cubic CdBr$_2$ in Fm$\bar{3}$m / PET-MAD-S 1.6+D3(BJ) (machine-learned potential) / formation enthalpy -0.93 eV per atom; vs expt.: CdBr2 (R-3m): formation enthalpy -314.8 kJ/mol, or -1.088 eV/atom (298 K)
matlockite-type SrIF / r2SCAN+rVV10 / formation enthalpy -3.17 eV per atom
rhombohedral RbDyS$_2$ in R$\bar{3}$m / r2SCAN+rVV10 / formation enthalpy -2.18 eV per atom
rhombohedral InAl$_4$N$_2$P$_3$ in R3m / DFT-PBEsol / formation enthalpy -0.49 eV per atom
tetragonal Ga$_3$Ge in I4/mmm / DFT-r2SCAN / formation enthalpy 0.24 eV per atom
orthorhombic Y$_2$Te$_5$ in Cmcm / r2SCAN+rVV10 / formation enthalpy -1.21 eV per atom
monoclinic BeCu$_2$GeSeS$_3$ in Cm / PET-OMAD-S (machine-learned potential) / formation enthalpy -0.49 eV per atom
SrV2O6 in C2/m / DFT-r2SCAN / formation enthalpy -2.80 eV per atom
calcite-type VBO3 in R-3c / PBE+U / formation enthalpy -2.63 eV per atom
Cu2CdSnTe4 in I-42m / AM05 / formation enthalpy -0.08 eV per atom
Fr2Sr2BiSb in P4mm / r2SCAN+rVV10 / formation enthalpy -0.93 eV per atom
Mg2Co3O8 in P63mc / r2SCAN+U / formation enthalpy -1.59 eV per atom
orthorhombic MgZr$_3$Au$_2$NiAl$_2$ in Amm2 / DFT-PBEsol / formation enthalpy -0.58 eV per atom
monoclinic Ba$_3$Ta$_2$S$_8$ in P2/m / r2SCAN+rVV10 / formation enthalpy -1.83 eV per atom
cubic TiMo in Pm$\bar{3}$m / DFT-r2SCAN / formation enthalpy 0.00 eV per atom
monoclinic Tl$_3$O(BrO$_4$) in P2$_1$ / DFT-r2SCAN / formation enthalpy -0.20 eV per atom
Au10Ga2Al33N35 in P3m1 / DFT-PBEsol / formation enthalpy -1.21 eV per atom
monoclinic Na$_2$SiSe$_4$ in C2/m / r2SCAN+rVV10 / formation enthalpy -0.79 eV per atom
triclinic AlPO$_4$ in P1 / DFT-r2SCAN / formation enthalpy -2.49 eV per atom; vs expt.: AlPO4 (phase not stated): formation enthalpy -1733.8 kJ/mol (single crystal, 298 K)
trigonal RbAg$_2$SbS$_4$ in P3$_2$21 / r2SCAN+rVV10 / formation enthalpy -0.48 eV per atom
Cu3Sn2O5 in P1 / r2SCAN+rVV10 / formation enthalpy -1.10 eV per atom
orthorhombic GdPt$_2$Si in Pnma / DFT-r2SCAN / formation enthalpy -1.19 eV per atom
YbTe in Fm-3m / DFT-PBE / formation enthalpy -1.51 eV per atom
hexagonal BaHgPb in P6$_3$/mmc / DFT-PBEsol / formation enthalpy -0.54 eV per atom
cubic Ba$_4$Ir$_6$O$_{19}$ in I23 / DFT-r2SCAN / formation enthalpy -1.57 eV per atom
trigonal Ru$_4$S$_3$OCl$_4$ in P3m1 / BEEF-vdW (remark: doubtful: it relaxed to a cell whose proportions differ from the given one's by over 8%) / formation enthalpy -0.46 eV per atom
Fe2Pt2O7 in Fd-3m / r2SCAN+U / formation enthalpy -1.11 eV per atom
hexagonal Al$_2$C in P6$_3$/mmc / DFT-r2SCAN / formation enthalpy -0.07 eV per atom
FePt6Cu in P4/mmm / DFT-PBEsol / formation enthalpy -0.16 eV per atom
C26H22Br2N2O4 in P-1 / r2SCAN+rVV10 / formation enthalpy -0.16 eV per atom
triclinic C$_6$H$_8$ClN$_3$O$_5$ in P$\bar{1}$ / r2SCAN+rVV10 / formation enthalpy -0.18 eV per atom
L10 FeNi$_2$Ga / DFT-PBEsol / formation enthalpy -0.24 eV per atom